Computed values

According to DFT (r2SCAN), ZrTi2NiIr2Al3 in Amm2 has a Fermi-level density of states of 0.18 per eV per atom.
At the SevenNet-l3i5 (machine-learned potential) level, TiRh₂Ni in #123 shows a lowest q = 0 optical phonon frequency ν_opt (minus sign if imaginary) of 98.55 cm-1.
At the DFT (r2SCAN) level, GaN in P42/mnm shows a constant-volume specific heat capacity at 298 K of 0.420 J g⁻¹ K⁻¹.
At the HSE06 + SOC level, AgCuZnSnTe₄ in #82 shows a m_e* (lightest direction) of 0.16 m₀, a maximum electron effective mass m*_e,max over all directions of 0.19 m₀, an electron effective mass m_n* (density of states) of 0.17 m₀, a CB effective density of states at 300 K of 1.8e+18 cm⁻³, an effective hole mass of 0.41 m₀ and a m_h* in the lightest direction of 0.41 m₀.